According to r2SCAN meta-GGA, a (201)-oriented Na₂Ba₂B₁₀O₁₉H₂ surface in C2, #5 (top layer half a plane of Na₂O₂, then B, from the bulk band edges) has a surface ionisation energy of 6.31 eV.
According to r2SCAN meta-GGA, amorphous silicon scandium oxide (Si₀.₇₁Sc₀.₂₉O₁.₈₅₅) (remark: a learned potential made the glass) has a per-atom formation energy of -3.099 eV/atom.